compound & symmetry & theory & remark & result \\
\hline
NaYIr5Ag5 & Cmm2 & PET-MAD-S 1.6 (machine-learned potential) & - & cell volume 448.3 Å³; number of atoms in the cell 24 \\
monoclinic Ga$_2$Fr$_2$Sb$_2$O & No. 12 & HSE06 & - & cell volume 450.7 Å³; number of atoms in the cell 14 \\
VIrNi & P63/mmc & mBEEF & - & cell volume (Z = 2) 73.47 Å³ \\
trigonal TiNb$_2$Pb$_3$O$_9$ & No. 164 & HISS & - & cell volume (15 atoms) 190.8 Å³ \\
tetragonal CuNiS$_2$ & No. 115 & rVV10 & - & cell volume (Z = 1) 70.02 Å³ \\
Sr2PdAuZn2 & Pmc21 & r²SCAN & - & cell volume (Z = 2) 274.8 Å³ \\
trigonal Mn$_6$N & No. 162 & PBEsol & - & cell volume (Z = 1) 67.97 Å³; volume per atom 9.710 Å³ \\
orthorhombic AlGa$_3$P$_2$Sb$_2$ & No. 25 & MACE-MPA-0 (machine-learned potential) & - & cell volume 199.1 Å³; number of formula units Z 1; volume per atom 24.88 Å³ \\
Ba2As & P-3m1 & r²SCAN+rVV10 & - & cell volume (3 atoms) 158.2 Å³; volume per atom 52.73 Å³ \\
monoclinic Mg$_2$Fr$_4$Se$_3$O & No. 8 & PBEsol & - & cell volume 687.2 Å³; number of formula units Z 2; volume per atom 34.36 Å³ \\
K2NiF4-type C2S & - & rMS-RPBEl & - & cell volume 154.5 Å³; number of formula units Z 2 \\
triclinic Li$_4$H$_{16}$AsP$_3$C$_4$O$_{12}$ & No. 1 & rVV10 & doubtful: the cell isn't fully relaxed & cell volume 403.1 Å³; number of atoms in the cell 40 \\
LiCaPtSb & F-43m & PBE & - & cell volume 312.0 Å³; number of formula units Z 4 \\
cubic ZnPtSc$_2$ & No. 225 & PBEsol & - & cell volume 280.3 Å³; number of atoms in the cell 16; volume per atom 17.52 Å³ \\
orthorhombic Si$_5$C$_4$Ge & No. 44 & PET-MAD-S 1.6 (machine-learned potential) & - & cell volume 237.9 Å³; number of formula units Z 2 \\
monoclinic BaSi$_4$O$_9$ & No. 5 & HISS & - & cell volume (28 atoms) 314.0 Å³ \\
tetragonal RuCuCaGe$_2$ & No. 119 & HSE06 & - & cell volume 176.4 Å³; number of formula units Z 2 \\
MgCo & P4/mmm & PBEsol & - & cell volume (2 atoms) 27.48 Å³ \\
orthorhombic BiCu & No. 51 & rev-vdW-DF2 & - & cell volume (8 atoms) 175.4 Å³ \\
Be4ZrN4 & I4/m & r²SCAN & - & cell volume 142.0 Å³; number of atoms in the cell 18; volume per atom 7.890 Å³ \\
orthorhombic Sm$_2$SiO$_4$Te & No. 57 & r²SCAN & - & cell volume (32 atoms) 495.4 Å³ \\
orthorhombic RhLa$_3$O$_7$ & No. 63 & MACE-MPA-0 (machine-learned potential) & - & cell volume 640.0 Å³; number of atoms in the cell 44; volume per atom 14.54 Å³ \\
SrZrO3 & R3c & PET-OMAD-S (machine-learned potential) & - & cell volume (hexagonal axes, 30 atoms) 411.0 Å³ \\
D019 SnV$_3$ & - & LDA & - & cell volume 116.7 Å³; number of atoms in the cell 8; volume per atom 14.59 Å³ \\